Calculated properties

Q: What does HSE06+BSE give for K2TaNbO6 (space group R3m) (1 + 1 superlattice)?
A: The binding energy E_bind of the lowest momentum-direct exciton is 0.517 eV, the R(589 nm) is 16.39 % and the refractive index at 589 nm is 2.361.
As measured, KTa0.5Nb0.5O3 (alloy) has a refractive index of 2.275 (film, at 488 nm).